{"formula": "tetragonal LaMn2P2", "sg": "I4/mmm", "xc": "DFT (r2SCAN)", "hull distance [meV per atom]": 9, "cohesive energy (E_coh) [eV atom⁻¹]": 4.48, "electronic density of states at the Fermi level N(EF) [per eV per atom]": 0.45, "γ_bare [mJ/(mol K²)]": 5.25, "theoretical density [g/cm3]": 5.57}
{"formula": "tetragonal TiNiRh4Zn2", "sg": "P4/mmm", "xc": "DFT (r2SCAN)", "hull distance [meV per atom]": 30, "cohesive energy (E_coh) [eV atom⁻¹]": 4.79, "electronic density of states at the Fermi level N(EF) [per eV per atom]": 0.22, "γ_bare [mJ/(mol K²)]": 4.08, "theoretical density [g/cm3]": 10.09}
{"formula": "monoclinic Pd4In", "sg": "C2/m", "xc": "DFT (r2SCAN)", "hull distance [meV per atom]": 48, "cohesive energy (E_coh) [eV atom⁻¹]": 4.13, "electronic density of states at the Fermi level N(EF) [per eV per atom]": 0.36, "γ_bare [mJ/(mol K²)]": 4.30, "theoretical density [g/cm3]": 11.29}
{"formula": "rhombohedral Ti2PSe2", "sg": "R-3m", "xc": "r2SCAN+rVV10", "hull distance [meV per atom]": 14, "cohesive energy (E_coh) [eV atom⁻¹]": 5.06, "electronic density of states at the Fermi level N(EF) [per eV per atom]": 0.40, "γ_bare [mJ/(mol K²)]": 4.70, "theoretical density [g/cm3]": 4.94}
{"formula": "Zr2Co2Ir", "sg": "Immm", "xc": "DFT (r2SCAN)", "hull distance [meV per atom]": 154, "cohesive energy (E_coh) [eV atom⁻¹]": 5.98, "electronic density of states at the Fermi level N(EF) [per eV per atom]": 0.76, "γ_bare [mJ/(mol K²)]": 8.95, "theoretical density [g/cm3]": 10.39, "formation energy with SOC [eV atom⁻¹]": -0.391}
{"formula": "monoclinic Tl3Mn2HfTe6", "sg": "C2/m", "xc": "r2SCAN+rVV10", "hull distance [meV per atom]": 14, "cohesive energy (E_coh) [eV atom⁻¹]": 3.54, "electronic density of states at the Fermi level N(EF) [per eV per atom]": 0.30, "γ_bare [mJ/(mol K²)]": 8.5, "theoretical density [g/cm3]": 7.76, "formation energy with SOC [eV atom⁻¹]": -0.531}
{"formula": "Nb14RhIr", "sg": "Cmmm", "xc": "DFT (r2SCAN)", "hull distance [meV per atom]": 28, "cohesive energy (E_coh) [eV atom⁻¹]": 6.60, "electronic density of states at the Fermi level N(EF) [per eV per atom]": 0.85, "γ_bare [mJ/(mol K²)]": 31.8, "theoretical density [g/cm3]": 9.51, "formation energy with SOC [eV atom⁻¹]": -0.184}
{"formula": "orthorhombic Eu2Rh3Ga9", "sg": "Cmcm", "xc": "DFT (r2SCAN)", "hull distance [meV per atom]": 0.0, "cohesive energy (E_coh) [eV atom⁻¹]": 3.99, "electronic density of states at the Fermi level N(EF) [per eV per atom]": 0.53, "γ_bare [mJ/(mol K²)]": 17.5, "theoretical density [g/cm3]": 8.62}
{"formula": "Ni7SnAs2", "sg": "I4/mmm", "xc": "DFT (r2SCAN)", "hull distance [meV per atom]": 14, "cohesive energy (E_coh) [eV atom⁻¹]": 4.35, "electronic density of states at the Fermi level N(EF) [per eV per atom]": 0.53, "γ_bare [mJ/(mol K²)]": 12.5, "theoretical density [g/cm3]": 8.71, "formation energy with SOC [eV atom⁻¹]": -0.196}
{"formula": "orthorhombic Pd3Pt3B2", "sg": "Cmcm", "xc": "DFT (r2SCAN)", "hull distance [meV per atom]": 23, "cohesive energy (E_coh) [eV atom⁻¹]": 5.45, "electronic density of states at the Fermi level N(EF) [per eV per atom]": 0.41, "γ_bare [mJ/(mol K²)]": 7.76, "theoretical density [g/cm3]": 14.38, "formation energy with SOC [eV atom⁻¹]": -0.218}
{"formula": "cubic perovskite SrNiO3", "xc": "r2SCAN+U", "hull distance [meV per atom]": 147, "electronic density of states at the Fermi level N(EF) [per eV per atom]": 0.48, "γ_bare [mJ/(mol K²)]": 5.70, "theoretical density [g/cm3]": 5.73}
{"formula": "BaCa7", "sg": "Fm-3m", "xc": "DFT (r2SCAN)", "hull distance [meV per atom]": 21, "cohesive energy (E_coh) [eV atom⁻¹]": 2.06, "electronic density of states at the Fermi level N(EF) [per eV per atom]": 0.85, "γ_bare [mJ/(mol K²)]": 15.92, "theoretical density [g/cm3]": 1.89}